{"formula": "BaCu₁₁O₈Y", "sg": "No. 17", "xc": "r2SCAN+U", "unit cell volume (42 atoms) [Å³]": 586.7, "volume per atom [Å³]": 13.97}